First-principles data

## Pd3RuSi8 (Pm-3m)
AM05 results
remark: doubtful
density of states within about 0.4 eV of the Fermi energy: 0.227 states/eV per atom

## La5B2N4O2 (P-1), Cl_O, 1 out of 4
r2SCAN+D3(BJ) results
density of states within about 0.4 eV of the Fermi energy: 0.258 states/eV per atom

## La4GeTe3 (Cmmm)
r2SCAN+SOC results
density of states within about 0.4 eV of the Fermi energy: 0.450 states/eV per atom

## Hf4ZrSe5Te5 (P3m1)
HSE06 hybrid DFT results
density of states within about 0.4 eV of the Fermi energy: 0.141 states/eV per atom

## Rh3Ni5 (I-4m2), V_Rh× (next to 10 Ni and 2 Rh), 32-site supercell
r2SCAN meta-GGA results
density of states within about 0.4 eV of the Fermi energy: 1.072 states/eV per atom
spin polarisation near the Fermi level: -53.13 %
total magnetic moment per cell: 29 μ_B
highest spin magnetic moment among all atomic sites: 1.072 μ_B

## VFe2Ni2 (C2/m)
GGA-PBEsol results
remark: not the ground state; doubtful
density of states within about 0.4 eV of the Fermi energy: 1.237 states/eV per atom
spin polarisation near the Fermi level: -17.14 %
highest spin magnetic moment among all atomic sites: 1.946 μ_B

## BaFe4InO7 (F-43m)
rMS-RPBEl results
remark: not the ground state
density of states within about 0.4 eV of the Fermi energy: 0.520 states/eV per atom
spin polarisation near the Fermi level: -99.44 %
highest spin magnetic moment among all atomic sites: 3.703 μ_B

## C10H6Br2AgI4N2 (P-1), external pressure of 1 GPa
MS1 results
remark: doubtful: the average over energy may be far from the value at the Fermi level itself, and can even change the other way
density of states within about 0.4 eV of the Fermi energy: 0.113 states/eV per atom

## NbMo3S4Se2Te2 (P3m1)
TASK results
density of states within about 0.4 eV of the Fermi energy: 0.371 states/eV per atom

## ScMn3Pb2 (P-3m1)
PBEsol+SOC results
remark: not the ground state
density of states within about 0.4 eV of the Fermi energy: 0.925 states/eV per atom
highest spin magnetic moment among all atomic sites: 2.258 μ_B
magnitude of the largest atomic orbital magnetic moment: 0.025 μ_B

## Ba2Pt5Ga4 (Fmmm), Al substituting for Ga, 1 in 12
r2SCAN meta-GGA results
density of states within about 0.4 eV of the Fermi energy: 0.372 states/eV per atom

## ordered Hf0.5Zr0.5V2 (Cm)
optPBE-vdW results
density of states within about 0.4 eV of the Fermi energy: 1.638 states/eV per atom

## Sc4Te4Se (C2/m), P_Te (5-fold site), 1 out of 12
GGA-PBEsol results
density of states within about 0.4 eV of the Fermi energy: 0.401 states/eV per atom

## CuInSn (P42/mmc)
LAK results
density of states within about 0.4 eV of the Fermi energy: 0.300 states/eV per atom

## Mn3GaVSe8 (R3m)
r2SCAN-L results
remark: doubtful
density of states within about 0.4 eV of the Fermi energy: 0.354 states/eV per atom
spin polarisation near the Fermi level: 24.40 %
highest spin magnetic moment among all atomic sites: 2.806 μ_B

## CrTiAs2 (P-3m1), in the CrHfAs2 lattice
DFT-LDA results
density of states within about 0.4 eV of the Fermi energy: 0.730 states/eV per atom
highest spin magnetic moment among all atomic sites: 2.621 μ_B

## Nb4GaC3 (P63/mmc), Hf_Nb (3-fold site), 12.5% Hf-doped
rev-vdW-DF2 results
density of states within about 0.4 eV of the Fermi energy: 0.272 states/eV per atom

## ZrScAg2Ga2 (C2/m)
HISS results
density of states within about 0.4 eV of the Fermi energy: 0.481 states/eV per atom
energy of mixing ΔE_mix (reference states: ScAgGa and ZrAgGa, both in space group P63/mmc): 3.173 meV/atom

## HfTaS2Se2 (Cm)
rVV10 results
density of states within about 0.4 eV of the Fermi energy: 0.398 states/eV per atom

## Ti2CrCo (P4/mmm)
GGA-PBEsol results
density of states within about 0.4 eV of the Fermi energy: 0.970 states/eV per atom

## BaCa4Mg (P4/mmm)
r2SCAN+SOC results
density of states within about 0.4 eV of the Fermi energy: 1.092 states/eV per atom

## Ag2TeS (Cmc21), neutral Ag vacancy (next to 3 Ag, 1 S and 2 Te), 32-atom cell
GGA-PBEsol results
density of states within about 0.4 eV of the Fermi energy: 0.167 states/eV per atom

## Nb12MoW3 (I4/mmm), -0.5% biaxial strain in the (001) plane
r2SCAN meta-GGA results
density of states within about 0.4 eV of the Fermi energy: 1.071 states/eV per atom
strain energy: 1.058 meV/atom
⟨σ∥⟩ (tension positive): -1.616 GPa

## Au7In6Sn2 (R3), Ga substituting for In (11-fold site), 1 in 12
HSE06 hybrid DFT results
density of states within about 0.4 eV of the Fermi energy: 0.317 states/eV per atom